First-principles data

## Y₈SbAs₃Te₄ (R3̄m, No. 166)
r2SCAN+rVV10 results
remark: metallic, and in good metals electrons carry most of the heat
B/G: 1.60
speed of longitudinal sound waves: 4.70 km/s
transverse sound velocity: 2.74 km/s
Debye-averaged speed of sound: 3.04 km/s
Debye temperature: 301 K
theoretical minimum κ_L: 0.62 W m-1 K-1

## MnGa4Al (I4/mcm)
r2SCAN results
remark: metallic, and in good metals electrons carry most of the heat
B/G: 2.18
speed of longitudinal sound waves: 4.37 km/s
transverse sound velocity: 2.33 km/s
Debye-averaged speed of sound: 2.60 km/s
Debye temperature: 304 K
theoretical minimum κ_L: 0.77 W m-1 K-1

## V₄SiSb₂ (I4/mcm, No. 140)
r2SCAN results
remark: metallic, and in good metals electrons carry most of the heat
B/G: 1.14
speed of longitudinal sound waves: 5.38 km/s
transverse sound velocity: 3.42 km/s
Debye-averaged speed of sound: 3.76 km/s
Debye temperature: 436 K
theoretical minimum κ_L: 1.0 W m-1 K-1

## Y4CoGa12 (Im-3m)
r2SCAN results
remark: metallic, and in good metals electrons carry most of the heat
B/G: 1.45
speed of longitudinal sound waves: 4.97 km/s
transverse sound velocity: 2.98 km/s
Debye-averaged speed of sound: 3.30 km/s
Debye temperature: 374 K
theoretical minimum κ_L: 0.88 W m-1 K-1

## Ni₂ZrSi (P6₃/mmc, No. 194)
r2SCAN results
remark: metallic, and in good metals electrons carry most of the heat
B/G: 1.96
speed of longitudinal sound waves: 6.63 km/s
transverse sound velocity: 3.65 km/s
Debye-averaged speed of sound: 4.07 km/s
Debye temperature: 506 K
theoretical minimum κ_L: 1.4 W m-1 K-1

## HfTa₃Nb (Cmcm, No. 63)
r2SCAN results
remark: metallic, and in good metals electrons carry most of the heat
B/G: 3.67
speed of longitudinal sound waves: 4.02 km/s
transverse sound velocity: 1.80 km/s
Debye-averaged speed of sound: 2.03 km/s
Debye temperature: 227 K
theoretical minimum κ_L: 0.60 W m-1 K-1

## Ni2MnGe (P4/mmm)
r2SCAN results
remark: metallic, and in good metals electrons carry most of the heat
B/G: 2.32
speed of longitudinal sound waves: 5.53 km/s
transverse sound velocity: 2.89 km/s
Debye-averaged speed of sound: 3.24 km/s
Debye temperature: 420 K
theoretical minimum κ_L: 1.2 W m-1 K-1

## CaY3In2 (Pmma)
r2SCAN results
remark: metallic, and in good metals electrons carry most of the heat
B/G: 1.52
speed of longitudinal sound waves: 4.31 km/s
transverse sound velocity: 2.55 km/s
Debye-averaged speed of sound: 2.82 km/s
Debye temperature: 274 K
theoretical minimum κ_L: 0.56 W m-1 K-1

## Ba₄NiRhZn₂ (P6̄m2, No. 187)
r2SCAN+rVV10 results
B/G: 3.77
speed of longitudinal sound waves: 2.40 km/s
transverse sound velocity: 1.06 km/s
Debye-averaged speed of sound: 1.20 km/s
Debye temperature: 108 K
theoretical minimum κ_L: 0.23 W m-1 K-1

## Ag₂SbBS₄ (Pmn2₁, No. 31)
r2SCAN results
B/G: 3.13
speed of longitudinal sound waves: 4.21 km/s
transverse sound velocity: 1.99 km/s
Debye-averaged speed of sound: 2.24 km/s
Debye temperature: 244 K
theoretical minimum κ_L: 0.61 W m-1 K-1

## La₂AuIn₂ (C2/m, No. 12)
r2SCAN results
remark: metallic, and in good metals electrons carry most of the heat
B/G: 2.31
speed of longitudinal sound waves: 3.41 km/s
transverse sound velocity: 1.79 km/s
Debye-averaged speed of sound: 2.00 km/s
Debye temperature: 195 K
theoretical minimum κ_L: 0.42 W m-1 K-1

## FeH2C8O8F12 (P-1)
r2SCAN+U+rVV10 results
B/G: 2.40
speed of longitudinal sound waves: 2.82 km/s
transverse sound velocity: 1.46 km/s
Debye-averaged speed of sound: 1.63 km/s
Debye temperature: 213 K
theoretical minimum κ_L: 0.62 W m-1 K-1

## Y₆SbTe₃S₂ (C2/m, No. 12)
r2SCAN+rVV10 results
remark: metallic, and in good metals electrons carry most of the heat
B/G: 1.82
speed of longitudinal sound waves: 4.71 km/s
transverse sound velocity: 2.65 km/s
Debye-averaged speed of sound: 2.95 km/s
Debye temperature: 295 K
theoretical minimum κ_L: 0.63 W m-1 K-1

## Sc₃PdCu₂Al₃ (P6̄2m, No. 189)
r2SCAN results
remark: metallic, and in good metals electrons carry most of the heat
B/G: 2.36
speed of longitudinal sound waves: 5.89 km/s
transverse sound velocity: 3.06 km/s
Debye-averaged speed of sound: 3.43 km/s
Debye temperature: 397 K
theoretical minimum κ_L: 1.0 W m-1 K-1

## AuGeAs (C2, No. 5)
r2SCAN results
B/G: 1.96
speed of longitudinal sound waves: 3.82 km/s
transverse sound velocity: 2.10 km/s
Debye-averaged speed of sound: 2.34 km/s
Debye temperature: 250 K
theoretical minimum κ_L: 0.57 W m-1 K-1

## Zn₂MnS₃ (Cc, No. 9)
r2SCAN results
B/G: 2.57
speed of longitudinal sound waves: 5.33 km/s
transverse sound velocity: 2.69 km/s
Debye-averaged speed of sound: 3.02 km/s
Debye temperature: 330 K
theoretical minimum κ_L: 0.80 W m-1 K-1

## Tl2O (R-3m)
r2SCAN+rVV10 results
B/G: 2.11
speed of longitudinal sound waves: 2.14 km/s
transverse sound velocity: 1.15 km/s
Debye-averaged speed of sound: 1.28 km/s
Debye temperature: 135 K
theoretical minimum κ_L: 0.31 W m-1 K-1

## TiCoIrIn (F4̄3m, No. 216)
r2SCAN results
remark: metallic, and in good metals electrons carry most of the heat
B/G: 2.54
speed of longitudinal sound waves: 5.01 km/s
transverse sound velocity: 2.54 km/s
Debye-averaged speed of sound: 2.85 km/s
Debye temperature: 344 K
theoretical minimum κ_L: 0.92 W m-1 K-1

## In₂VF₆ (P2₁/c, No. 14)
r2SCAN+U results
B/G: 1.75
speed of longitudinal sound waves: 2.92 km/s
transverse sound velocity: 1.66 km/s
Debye-averaged speed of sound: 1.85 km/s
Debye temperature: 214 K
theoretical minimum κ_L: 0.52 W m-1 K-1

## Sr₃TiIrO₇ (I4mm, No. 107)
r2SCAN results
remark: metallic, and in good metals electrons carry most of the heat
B/G: 1.94
speed of longitudinal sound waves: 6.39 km/s
transverse sound velocity: 3.53 km/s
Debye-averaged speed of sound: 3.94 km/s
Debye temperature: 497 K
theoretical minimum κ_L: 1.3 W m-1 K-1

## CsScUSe₅ (Cmcm, No. 63)
r2SCAN+rVV10 results
B/G: 2.05
speed of longitudinal sound waves: 3.11 km/s
transverse sound velocity: 1.69 km/s
Debye-averaged speed of sound: 1.89 km/s
Debye temperature: 184 K
theoretical minimum κ_L: 0.39 W m-1 K-1

## TiFe₂Ni₉ (P4/mmm, No. 123)
r2SCAN results
remark: metallic, and in good metals electrons carry most of the heat
B/G: 2.02
speed of longitudinal sound waves: 6.39 km/s
transverse sound velocity: 3.49 km/s
Debye-averaged speed of sound: 3.89 km/s
Debye temperature: 520 K
theoretical minimum κ_L: 1.5 W m-1 K-1

## Ba₂Ir₂Sn₂B (C2/m, No. 12)
r2SCAN results
remark: metallic, and in good metals electrons carry most of the heat
B/G: 2.01
speed of longitudinal sound waves: 3.06 km/s
transverse sound velocity: 1.67 km/s
Debye-averaged speed of sound: 1.87 km/s
Debye temperature: 187 K
theoretical minimum κ_L: 0.40 W m-1 K-1

## MgMnGaO₄ (P4₁22, No. 91)
r2SCAN+U results
B/G: 2.03
speed of longitudinal sound waves: 7.79 km/s
transverse sound velocity: 4.25 km/s
Debye-averaged speed of sound: 4.74 km/s
Debye temperature: 647 K
theoretical minimum κ_L: 1.9 W m-1 K-1